Computed values

HfTaNi6 (space group P-6m2); r2SCAN; Re(ε) at 633 nm: 9.3; imaginary part of the dielectric constant at a wavelength of 633 nm: 32
La2Ni4InAs3 (space group P-4m2); r2SCAN; Re(ε) at 633 nm: 2.4; imaginary part of the dielectric constant at a wavelength of 633 nm: 16
ScTiGe4 (space group Amm2); r2SCAN; Re(ε) at 633 nm: 4.5; imaginary part of the dielectric constant at a wavelength of 633 nm: 25
TiCu5Au6 (space group Immm); r2SCAN; Re(ε) at 633 nm: -16; imaginary part of the dielectric constant at a wavelength of 633 nm: 31
Ag3TeSe2 (space group P21/m); r²SCAN+rVV10; Re(ε) at 633 nm: 3.5; imaginary part of the dielectric constant at a wavelength of 633 nm: 11
Y4SbSe3 (space group I4/mmm); r²SCAN+rVV10; Re(ε) at 633 nm: -0.57; imaginary part of the dielectric constant at a wavelength of 633 nm: 1.7
Ca2Ru12P7 (space group P-6); r2SCAN; Re(ε) at 633 nm: 3.8; imaginary part of the dielectric constant at a wavelength of 633 nm: 25
Y2Pd3Ag2 (space group C2/m); r2SCAN; Re(ε) at 633 nm: -4.4; imaginary part of the dielectric constant at a wavelength of 633 nm: 13
Ti3Nb2Ge3 (space group P63/mcm); r2SCAN; Re(ε) at 633 nm: 0.75; imaginary part of the dielectric constant at a wavelength of 633 nm: 22
Mg2Ag3Ga (space group P2/m); r2SCAN; Re(ε) at 633 nm: -15; imaginary part of the dielectric constant at a wavelength of 633 nm: 23
HfNb2As (space group Cmcm); r2SCAN; Re(ε) at 633 nm: 5.9; imaginary part of the dielectric constant at a wavelength of 633 nm: 21
mercury (space group R-3m); r2SCAN; Re(ε) at 633 nm: 3.3; imaginary part of the dielectric constant at a wavelength of 633 nm: 7.3
Zn2Ga4Sn (space group C2/m); r2SCAN; Re(ε) at 633 nm: -50; imaginary part of the dielectric constant at a wavelength of 633 nm: 34
Nb6W5Al (space group Immm); r2SCAN; Re(ε) at 633 nm: -4.8; imaginary part of the dielectric constant at a wavelength of 633 nm: 29
V2CrCoIr2Al2 (space group P-4m2); r2SCAN; Re(ε) at 633 nm: 20; imaginary part of the dielectric constant at a wavelength of 633 nm: 20
TiTaNb2C4 (space group P2/m); r2SCAN; Re(ε) at 633 nm: -0.24; imaginary part of the dielectric constant at a wavelength of 633 nm: 9.8
ordered W0.625Mo0.375 (space group P4/mmm); r2SCAN; Re(ε) at 633 nm: 5.5; imaginary part of the dielectric constant at a wavelength of 633 nm: 28
Sc2Pt2Sn (space group C2/c); r2SCAN; Re(ε) at 633 nm: 0.97; imaginary part of the dielectric constant at a wavelength of 633 nm: 19
HfGa2 (space group I4_1/amd); r2SCAN; Re(ε) at 633 nm: 5.8; imaginary part of the dielectric constant at a wavelength of 633 nm: 24
Mg8PtZn2 (space group C2/m); r2SCAN; Re(ε) at 633 nm: -25; imaginary part of the dielectric constant at a wavelength of 633 nm: 23
K2Tl2Te2S (space group C2/m); r²SCAN+rVV10; Re(ε) at 633 nm: 4.7; imaginary part of the dielectric constant at a wavelength of 633 nm: 3.3
Sr4Pt3Si (space group Pmm2); r2SCAN; Re(ε) at 633 nm: 2.1; imaginary part of the dielectric constant at a wavelength of 633 nm: 11
HfZrAuN (space group Cmcm); r2SCAN; Re(ε) at 633 nm: -0.73; imaginary part of the dielectric constant at a wavelength of 633 nm: 22
Rh2Cu5 (space group C2/c); r2SCAN; Re(ε) at 633 nm: -11; imaginary part of the dielectric constant at a wavelength of 633 nm: 27
Hf4C2SbAs (space group P-6m2); r2SCAN; Re(ε) at 633 nm: -2.1; imaginary part of the dielectric constant at a wavelength of 633 nm: 17
La3Au2N (space group Cmcm); r2SCAN; Re(ε) at 633 nm: -3.7; imaginary part of the dielectric constant at a wavelength of 633 nm: 8.8
Ce2PO2 (space group P-3m1); r2SCAN; Re(ε) at 633 nm: 7.4; imaginary part of the dielectric constant at a wavelength of 633 nm: 9.1
YIrH5 (space group Immm); r2SCAN; Re(ε) at 633 nm: 3.8; imaginary part of the dielectric constant at a wavelength of 633 nm: 1.5
SrMg2Zn2Si2 (space group R-3m); r2SCAN; Re(ε) at 633 nm: 8.0; imaginary part of the dielectric constant at a wavelength of 633 nm: 15
Ca2MgGa7 (space group P-4m2); r2SCAN; Re(ε) at 633 nm: 7.7; imaginary part of the dielectric constant at a wavelength of 633 nm: 34
CaAuSn (space group Pnma); r2SCAN; Re(ε) at 633 nm: 4.8; imaginary part of the dielectric constant at a wavelength of 633 nm: 17
Mg3Pt4In (space group I4/mmm); r2SCAN; Re(ε) at 633 nm: -5.8; imaginary part of the dielectric constant at a wavelength of 633 nm: 15